First-principles data

Crystal & Space group & Method & Result \\
\hline
rhombohedral Pd$_4$CaO$_8$ & R-3m, No. 166 & r2SCAN meta-GGA & density 5.381 g cm⁻³; nearest-neighbor distance averaged over all atoms 2.062 Å; unit-cell parameter a 6.179 Å; c lattice constant 16.63 Å; average Ca-site bond length (6 nearest neighbors) 2.398 Å \\
tetragonal CoTi$_{10}$As$_5$ & I422, No. 97 & r2SCAN meta-GGA & density 6.16 g cm⁻³; ΔE vs. competing phases 29 meV atom⁻¹; cohesive energy E$_c$ 5.00 eV atom⁻¹; DOS at the Fermi level 0.67 per eV per atom \\
AuSn$_3$Te$_4$ & R3m, rhombohedral & r2SCAN+rVV10 & ε$_2$^inter(0.5 eV) 38; ε$_2$^inter(0.75 eV) 27; ε$_2$^inter(1 eV) 9.5; ε$_2$^inter(1.25 eV) 16; ε$_2$^inter(1.5 eV) 24; ε$_2$^inter(2 eV) 40 \\
monoclinic Ta$_2$Ti$_3$Cu$_2$O$_{13}$ & C2/c, No. 15 & r2SCAN+U & density 6.45 g cm⁻³; ΔE vs. competing phases 28 meV atom⁻¹ \\